First-principles data

Formula, Space group, Method, Result
YO2, C2/m, GGA-PBEsol, volume of the conventional unit cell 151.6 Å³; number of formula units Z 4
purple plague (AuAl2), Fm-3m, PET-OMAD-S (machine-learned potential), volume of the conventional unit cell (Z = 4) 216.5 Å³
monoclinic MnMoP, "P21/m, no. 11", r²SCAN, volume of the conventional unit cell (Z = 4) 162.0 Å³
tetragonal CeO4Sn, "P4/mmm, no. 123", GGA-PBEsol, volume of the conventional unit cell 73.15 Å³; number of formula units Z 1; volume per atom 12.19 Å³